Simulation summary

Formula	Symmetry	Theory	Result
Mo₂Cs₃Br₉	#194	r2SCAN with spin–orbit coupling	magnetic anisotropy constant 0.0090 MJ/m³
GaIrMnNb	#216	r2SCAN with spin–orbit coupling	magnetic anisotropy constant -5.58 MJ/m³; magnetic anisotropy energy -2.1 meV per magnetic atom
RuSr₃LiO₆	#167	r2SCAN with spin–orbit coupling	magnetic anisotropy constant -0.30 MJ/m³; magnetic anisotropy energy -0.28 meV per magnetic atom
FeMn₂MgC	#123	r2SCAN with spin–orbit coupling	magnetic anisotropy constant 0.39 MJ/m³; magnetic anisotropy energy 0.051 meV per magnetic atom
InCo₂Sc₂	#71	r2SCAN with spin–orbit coupling	magnetic anisotropy constant 0.058 MJ/m³; magnetic anisotropy energy 0.015 meV per magnetic atom
VIrPt2	P4/mmm	r2SCAN with spin–orbit coupling	magnetic anisotropy constant 1.44 MJ/m³; magnetic anisotropy energy 0.52 meV per magnetic atom; spin magnetisation 0.18 T
V2CoGa	P4/mmm	r2SCAN with spin–orbit coupling	magnetic anisotropy constant 0.13 MJ/m³
Fe₅TaZr₄	#123	r2SCAN with spin–orbit coupling	magnetic anisotropy constant 1.05 MJ/m³; magnetic anisotropy energy 0.21 meV per magnetic atom
V5WMn6	Cmmm	r2SCAN with spin–orbit coupling	magnetic anisotropy constant 0.35 MJ/m³; spin magnetisation 0.16 T
CsCrSnCl6	P312	r2SCAN with spin–orbit coupling	magnetic anisotropy constant -0.0078 MJ/m³; magnetic anisotropy energy -0.015 meV per magnetic atom
CoMnY	#74	r2SCAN with spin–orbit coupling	magnetic anisotropy constant 1.03 MJ/m³; magnetic hardness parameter 1.26; bound on the energy product 164 kJ/m³; spin magnetisation 0.91 T
Pt₃CoFe₂	#65	r2SCAN with spin–orbit coupling	magnetic anisotropy constant 8.44 MJ/m³; magnetic anisotropy field 16 T; magnetic hardness parameter 2.42; bound on the energy product 359 kJ/m³; spin magnetisation 1.34 T